Computed values

Crystal, Symmetry, Theory, Intensity reflection coefficient at 450 nm [%], Intensity reflection coefficient at 550 nm [%], Intensity reflection coefficient at 633 nm [%], Intensity reflection coefficient at 650 nm [%]
cubic Sc6Ga2CN, Fm-3m, r2SCAN meta-GGA, 55, 45, 51, 50